K4UO2(CO3)3 (C2/c) by r2SCAN → formation energy per atom -2.21 eV per atom
Ga2ZnTeO6 (C2/c, No. 15) by r2SCAN → distance to the convex hull 72 meV/atom, cohesive energy per atom 4.30 eV per atom, D_calc 5.90 g/cm3, spin-orbit-corrected formation energy per atom -1.649 eV per atom
SrPS4 (P-1), holes by r²SCAN with spin–orbit coupling → maximum PF/τ at 300 K 5.0 ×10¹⁰ W/(m K² s), maximum PF/τ at 600 K 12 ×10¹⁰ W/(m K² s), maximum PF/τ at 900 K 17 ×10¹⁰ W/(m K² s)
Ba3Sc2IrO9 (P-3m1) by HSE06 → cell volume per atom 13.8 Å^3/atom
Ru3V (P63/mmc, No. 194) by r2SCAN → (ρλ)_max (worst transport axis) 8.71 ×10⁻¹⁶ Ω m², transport spin polarization 12 %
TaPd2Cu (I4/mmm) by LDA → lowest optical-branch frequency at the BZ center (negative for an imaginary mode) 149.7 1/cm
C28H26FeN4O18 (P-1) by r²SCAN+rVV10 → formation energy per atom -0.55 eV per atom
VCsI3 (P63/mmc, No. 194) by HSE06 → electronic contribution to the dielectric constant 3.78, n 1.94, double refraction 0.078, sub-bandgap reflectance 0.103, electronic dipole polarizability 22.1 Å³ per formula unit